Simulation summary

Crystal; Symmetry; Method; Result
SrAg4Ge2; Cmmm; DFT-r2SCAN; "main component Vzz of the EFG tensor at Sr 1.15 ×10²¹ V/m²; Sr quadrupolar asymmetry parameter ηQ 0.26; Sr quadrupolar coupling magnitude 8.46 MHz; Sr NQR frequency ν_NQR (highest line) 1.40 MHz; main component Vzz of the EFG tensor at Ge 7.83 ×10²¹ V/m²; Ge quadrupolar asymmetry parameter ηQ 0.04"
KFeHBP2O9; P-1; r2SCAN+U; "main component Vzz of the EFG tensor at K 1.53 ×10²¹ V/m²; K quadrupolar asymmetry parameter ηQ 0.40; K quadrupolar coupling magnitude 2.23 MHz; K NQR frequency ν_NQR (highest line) 1.14 MHz; main component Vzz of the EFG tensor at Fe 1.70 ×10²¹ V/m²; Fe quadrupolar asymmetry parameter ηQ 0.50"
YCo(CN)6; P63/mmc; DFT-r2SCAN; "main component Vzz of the EFG tensor at C -5.65 ×10²¹ V/m²; C quadrupolar asymmetry parameter ηQ 0.05; main component Vzz of the EFG tensor at N -5.36 ×10²¹ V/m²; N quadrupolar asymmetry parameter ηQ 0.01; N quadrupolar coupling magnitude 2.65 MHz; N NQR frequency ν_NQR (highest line) 1.99 MHz"
Eu2MgH6; P-3m1; DFT-r2SCAN; "main component Vzz of the EFG tensor at Eu -9.90 ×10²¹ V/m²; Eu quadrupolar asymmetry parameter ηQ 0.00; Eu quadrupolar coupling magnitude 216 MHz; Eu NQR frequency ν_NQR (highest line) 64.9 MHz; main component Vzz of the EFG tensor at Mg 1.12 ×10²¹ V/m²; Mg quadrupolar asymmetry parameter ηQ 0.00"
Rb3Mg2I2Br5; I4/mmm; r2SCAN+rVV10; "main component Vzz of the EFG tensor at Mg -0.137 ×10²¹ V/m²; Mg quadrupolar asymmetry parameter ηQ 0.00; Mg quadrupolar coupling magnitude 0.660 MHz; Mg NQR frequency ν_NQR (highest line) 0.198 MHz; main component Vzz of the EFG tensor at I 15.8 ×10²¹ V/m²; I quadrupolar asymmetry parameter ηQ 0.00"
K3LiPb2Sn2; Cmcm; DFT-r2SCAN; "main component Vzz of the EFG tensor at Li -0.138 ×10²¹ V/m²; Li quadrupolar asymmetry parameter ηQ 0.19; Li quadrupolar coupling magnitude 0.134 MHz; Li NQR frequency ν_NQR (highest line) 0.067 MHz; main component Vzz of the EFG tensor at Pb -10.7 ×10²¹ V/m²; Pb quadrupolar asymmetry parameter ηQ 0.89"
BaTi5O11; P21/c; DFT-r2SCAN; "main component Vzz of the EFG tensor at Ba 3.86 ×10²¹ V/m²; Ba quadrupolar asymmetry parameter ηQ 0.43; Ba quadrupolar coupling magnitude 22.0 MHz; Ba NQR frequency ν_NQR (highest line) 11.3 MHz"
LiSr4Tl3; R-3m; DFT-r2SCAN; main component Vzz of the EFG tensor at Li -0.01 ×10²¹ V/m²
CeYSeS; R3m; DFT-r2SCAN; "main component Vzz of the EFG tensor at Y 0.19 ×10²¹ V/m²; Y quadrupolar asymmetry parameter ηQ 0.75; main component Vzz of the EFG tensor at Se 0.79 ×10²¹ V/m²; Se quadrupolar asymmetry parameter ηQ 0.18; main component Vzz of the EFG tensor at S -0.26 ×10²¹ V/m²; S quadrupolar asymmetry parameter ηQ 0.04"
RbMgInF6; Imma; DFT-r2SCAN; "main component Vzz of the EFG tensor at Rb -2.32 ×10²¹ V/m²; Rb quadrupolar asymmetry parameter ηQ 0.62; Rb quadrupolar coupling magnitude 7.48 MHz; Rb NQR frequency ν_NQR (highest line) 3.97 MHz; main component Vzz of the EFG tensor at Mg -1.76 ×10²¹ V/m²; Mg quadrupolar asymmetry parameter ηQ 0.01"
PuC10O2N2H10Cl4; P-1; r2SCAN+rVV10; "main component Vzz of the EFG tensor at N 1.50 ×10²¹ V/m²; N quadrupolar asymmetry parameter ηQ 0.41; N quadrupolar coupling magnitude 0.743 MHz; N NQR frequency ν_NQR (highest line) 0.633 MHz; main component Vzz of the EFG tensor at O 2.38 ×10²¹ V/m²; O quadrupolar asymmetry parameter ηQ 0.09"
LaCo2GaC; Cmcm; DFT-r2SCAN; "main component Vzz of the EFG tensor at La -10.4 ×10²¹ V/m²; La quadrupolar asymmetry parameter ηQ 0.28; La quadrupolar coupling magnitude 51.6 MHz; La NQR frequency ν_NQR (highest line) 11.0 MHz; main component Vzz of the EFG tensor at Co -2.36 ×10²¹ V/m²; Co quadrupolar asymmetry parameter ηQ 0.49"
AlPO4; P63mc; DFT-r2SCAN; "main component Vzz of the EFG tensor at Al 0.02 ×10²¹ V/m²; Al quadrupolar asymmetry parameter ηQ 0.00; Al quadrupolar coupling magnitude 0.071 MHz; Al NQR frequency ν_NQR (highest line) 0.021 MHz; main component Vzz of the EFG tensor at P 0.00 ×10²¹ V/m²"
NaCeCu2F8; I422; r2SCAN+U; "main component Vzz of the EFG tensor at Na 0.198 ×10²¹ V/m²; Na quadrupolar asymmetry parameter ηQ 0.22; Na quadrupolar coupling magnitude 0.497 MHz; Na NQR frequency ν_NQR (highest line) 0.251 MHz; main component Vzz of the EFG tensor at Cu -13.1 ×10²¹ V/m²; Cu quadrupolar asymmetry parameter ηQ 0.03"
Li2CoCr2O6; C2/m; r2SCAN+U; "main component Vzz of the EFG tensor at Li 0.05 ×10²¹ V/m²; Li quadrupolar asymmetry parameter ηQ 0.96; Li quadrupolar coupling magnitude 0.045 MHz; Li NQR frequency ν_NQR (highest line) 0.026 MHz; main component Vzz of the EFG tensor at Co -1.59 ×10²¹ V/m²; Co quadrupolar asymmetry parameter ηQ 0.70"
NiPt2; Pnma; DFT-r2SCAN; "main component Vzz of the EFG tensor at Ni -1.84 ×10²¹ V/m²; Ni quadrupolar asymmetry parameter ηQ 0.06; Ni quadrupolar coupling magnitude 7.20 MHz; Ni NQR frequency ν_NQR (highest line) 3.60 MHz"